{"compound": "monoclinic HfO2", "space_group": "P21/c", "system": "Al on Hf's site next to Sc on Hf's site", "method": "hybrid DFT (HSE06)", "remark": "shallow levels aren't counted", "most negative stable charge state [e]": -2}